Simulation summary

Compound	Symmetry	Functional	Result
PtNi6Au	P4/mmm, #123	PBEsol+DMFT	Sommerfeld parameter γ 101.60 mJ/(mol K²)
Ta5Rh4Ir	P4/mmm, #123	DFT-r2SCAN	energy above the hull (EAH) 64 meV per atom; atomisation energy per atom 7.40 eV atom⁻¹; DOS at the Fermi level 0.70 per eV per atom; unrenormalized Sommerfeld coefficient γ0 16.4 mJ/(mol K²); ρ 16 g/cm³; DFT+SOC formation energy -0.534 eV atom⁻¹
2H-tantalum diselenide (TaSe2)	P63/mmc, #194	r2SCAN+rVV10	constant-volume heat capacity at 50 K 21.3 J/(mol K); constant-volume heat capacity at 100 K 48.0 J/(mol K); constant-volume heat capacity at 200 K 66.0 J/(mol K); constant-volume heat capacity at 298 K 70.5 J/(mol K)
MnH2CPO6	C2/m, #12	r2SCAN+U	phonon entropy Sph(50 K) 13 J/(mol K); phonon entropy Sph(100 K) 46 J/(mol K); phonon entropy Sph(200 K) 111 J/(mol K); phonon entropy Sph(298 K) 165 J/(mol K); phonon entropy Sph(600 K) 294 J/(mol K); phonon entropy Sph(1000 K) 410 J/(mol K)
AuIn2 with 3/14 substitution of In atoms by Sb	-	DFT-r2SCAN	(V_compound − V_elements)/V_elements 0.682 %; heat of formation -0.225 eV/atom; energy with respect to the most stable combination of other phases 0.035 eV/atom
Pd8CuAg2	C2/m	DFT-r2SCAN	energy above the hull (EAH) 16 meV per atom; atomisation energy per atom 3.89 eV atom⁻¹; DOS at the Fermi level 0.96 per eV per atom; unrenormalized Sommerfeld coefficient γ0 25.0 mJ/(mol K²); ρ 11.34 g/cm³
orthorhombic SiAs2	Pbam	r2SCAN+rVV10	constant-volume heat capacity at 50 K 18.3 J/(mol K); constant-volume heat capacity at 100 K 38.1 J/(mol K); constant-volume heat capacity at 200 K 58.5 J/(mol K); constant-volume heat capacity at 298 K 66.3 J/(mol K); constant-volume heat capacity at 600 K 72.6 J/(mol K); constant-volume heat capacity at 1000 K 74.1 J/(mol K)
CsNpCuPo3	Cmcm, #63	r2SCAN+rVV10	atomisation energy per atom 3.62 eV atom⁻¹; DOS at the Fermi level 0.37 per eV per atom; unrenormalized Sommerfeld coefficient γ0 5.28 mJ/(mol K²); ρ 7.98 g/cm³; DFT+SOC formation energy -0.683 eV atom⁻¹
RuCo4Ga3	P4/mmm	PBEsol+DMFT	Sommerfeld parameter γ 28.248 mJ/(mol K²)
Zr6RuZn5	Cmmm, #65	DFT-r2SCAN	energy above the hull (EAH) 22 meV per atom; atomisation energy per atom 4.35 eV atom⁻¹; DOS at the Fermi level 0.22 per eV per atom; unrenormalized Sommerfeld coefficient γ0 6.1 mJ/(mol K²); ρ 7.42 g/cm³
Co5FeS8	F-43m, #216	DFT-r2SCAN	constant-volume heat capacity at 50 K 34 J/(mol K); constant-volume heat capacity at 100 K 127 J/(mol K); constant-volume heat capacity at 200 K 255 J/(mol K); constant-volume heat capacity at 298 K 301 J/(mol K); constant-volume heat capacity at 600 K 336 J/(mol K); constant-volume heat capacity at 1000 K 344 J/(mol K)
tin(II) chloride fluoride (SnClF)	Pnma, #62	r2SCAN+rVV10	phonon entropy Sph(50 K) 19.5 J/(mol K); phonon entropy Sph(100 K) 46.2 J/(mol K); phonon entropy Sph(200 K) 86.7 J/(mol K); phonon entropy Sph(298 K) 113.7 J/(mol K); phonon entropy Sph(600 K) 164.4 J/(mol K); phonon entropy Sph(1000 K) 202.2 J/(mol K)
Mg2(BO3)F	Pnma	DFT-r2SCAN	constant-volume heat capacity at 50 K 7.0 J/(mol K); constant-volume heat capacity at 100 K 35.7 J/(mol K); constant-volume heat capacity at 200 K 87.5 J/(mol K); constant-volume heat capacity at 298 K 116.2 J/(mol K); constant-volume heat capacity at 600 K 151.9 J/(mol K); constant-volume heat capacity at 1000 K 165.2 J/(mol K)
V4Fe5Ga	P4/mmm, #123	PBEsol+DMFT	Sommerfeld parameter γ 82.79 mJ/(mol K²)
SrAg2Se2	P-3m1	DFT-r2SCAN	lowest optical phonon frequency at Γ (imaginary shown as negative) 50.37 cm^-1; coefficient of linear expansion at 300 K averaged over the three principal axes 20.31 ×10⁻⁶ K⁻¹; linear thermal expansion coefficient perpendicular to the c axis at 300 K 22.78 ×10⁻⁶ K⁻¹; linear thermal expansion coefficient parallel to the c axis at 300 K 15.37 ×10⁻⁶ K⁻¹; mean Gruneisen parameter ⟨γ⟩ (300 K) 1.980; isobaric heat capacity at 300 K 126.35 J/(mol K)
SrPd3Zn9	C2/m, #12	DFT-r2SCAN	energy above the hull (EAH) 56 meV per atom; atomisation energy per atom 2.46 eV atom⁻¹; DOS at the Fermi level 0.37 per eV per atom; unrenormalized Sommerfeld coefficient γ0 11.2 mJ/(mol K²); ρ 7.87 g/cm³
cubic BaNbO3	-	PBEsol+DMFT	Sommerfeld parameter γ 4.385 mJ/(mol K²)
YPdAu2	Fmmm, #69	DFT-r2SCAN	energy above the hull (EAH) 27 meV per atom; atomisation energy per atom 4.56 eV atom⁻¹; DOS at the Fermi level 0.33 per eV per atom; unrenormalized Sommerfeld coefficient γ0 3.08 mJ/(mol K²); ρ 13.02 g/cm³; DFT+SOC formation energy -0.800 eV atom⁻¹
CuSBr	P-3m1, #164	r2SCAN+rVV10	energy above the hull (EAH) 12 meV per atom; atomisation energy per atom 3.20 eV atom⁻¹; DOS at the Fermi level 0.30 per eV per atom; unrenormalized Sommerfeld coefficient γ0 2.13 mJ/(mol K²); ρ 4.86 g/cm³
Y3Pd2Ge4	C2/m, #12	DFT-r2SCAN	energy above the hull (EAH) 20 meV per atom; atomisation energy per atom 4.94 eV atom⁻¹; DOS at the Fermi level 0.44 per eV per atom; unrenormalized Sommerfeld coefficient γ0 9.45 mJ/(mol K²); ρ 6.88 g/cm³
PdAu5Ni4	Cmmm, #65	PBEsol+DMFT	Sommerfeld parameter γ 106.6 mJ/(mol K²)
Pt2FeGe	Fmmm, #69	DFT-r2SCAN	energy above the hull (EAH) 121 meV per atom; atomisation energy per atom 5.26 eV atom⁻¹; DOS at the Fermi level 0.31 per eV per atom; unrenormalized Sommerfeld coefficient γ0 2.96 mJ/(mol K²); ρ 14.82 g/cm³; DFT+SOC formation energy -0.259 eV atom⁻¹
B19 MoPt	-	PBEsol+DMFT	Sommerfeld parameter γ 4.048 mJ/(mol K²)
gallium vanadate (GaVO4)	Cmcm, #63	DFT-r2SCAN	lowest optical phonon frequency at Γ (imaginary shown as negative) 156.4 cm^-1; coefficient of linear expansion at 300 K averaged over the three principal axes 6.201 ×10⁻⁶ K⁻¹; mean Gruneisen parameter ⟨γ⟩ (300 K) 0.766; isobaric heat capacity at 300 K 107.40 J/(mol K); standard entropy at 298.15 K 98.40 J/(mol K)